{"compound": "SnCu3Pt4", "space_group": "I4/mmm, no. 139", "method": "PBEsol", "unit cell volume [Å³]": 227.2, "number of atoms in the cell": 16, "volume per atom [Å³]": 14.20}
{"compound": "Mo2VZr2", "space_group": "R-3m, no. 166", "method": "SCAN+rVV10", "cell volume (hexagonal axes) [Å³]": 259.0, "number of atoms in the cell": 15}
{"compound": "YHCl2", "space_group": "P6_3/mmc, no. 194", "method": "r2SCAN+D3(BJ)", "unit-cell volume (8 atoms) [Å³]": 156.4}
{"compound": "Sr2CdO3", "space_group": "C2/m, no. 12", "method": "HSE06", "unit-cell volume [Å³]": 374.1, "number of atoms in the cell": 24, "volume per atom [Å³]": 15.59}
{"compound": "Sn8Au2PdAg3", "space_group": "Pm, no. 6", "method": "PBEsol", "unit cell volume [Å³]": 321.4, "number of formula units Z": 1, "volume per atom [Å³]": 22.96}
{"compound": "Ti2AlN", "space_group": "P63/mmc", "method": "r2SCAN-L", "unit cell volume [Å³]": 104.4, "number of atoms in the cell": 8}
{"compound": "In2Nb2Ti5B10", "space_group": "P3m1, no. 156", "method": "PBE", "unit cell volume (Z = 1) [Å³]": 210.0, "volume per atom [Å³]": 11.05}
{"compound": "CaAgUCl6", "space_group": "P-3", "method": "r2SCAN+rVV10", "volume of the conventional unit cell [Å³]": 407.9, "number of formula units Z": 2}
{"compound": "SnTl2Hf4", "space_group": "Cmmm, no. 65", "method": "PET-OMat-S (machine-learned potential)", "unit cell volume [Å³]": 314.7, "number of formula units Z": 2}
{"compound": "MgTe", "space_group": "P6_3/mmc, no. 194", "method": "r2SCAN+rVV10", "unit cell volume [Å³]": 125.7, "number of formula units Z": 2}
{"compound": "HfCaO", "space_group": "P3m1, no. 156", "method": "r2SCAN", "unit cell volume (78 atoms) [Å³]": 1305}
{"compound": "La5O10Te2I3", "space_group": "C2/m, no. 12", "method": "r2SCAN", "unit cell volume (Z = 2) [Å³]": 844.0}